Calculated properties

crystal & symmetry & method & μ₀H_A (r²SCAN) [T] & r2SCAN-calculated hardness parameter √(K/(μ₀M_s²)) & magnetic energy product limit calculated with r²SCAN [kJ/m³] & r2SCAN saturation magnetization μ_0M_s [T] \\
\hline
rhombohedral Zn$_{3}$Co$_{12}$Fe$_{2}$La$_{2}$ & R3m & r2SCAN & -0.3 & 0.00 & 0 & 1.09 \\